Calculated properties

formula  space group  method  energy above hull [meV/atom]  cohesive energy [eV/atom]  density [g/cm³]
monoclinic C₇H₇ClN₄  P2₁/c, No. 14  r2SCAN+rVV10  325  4.77  1.50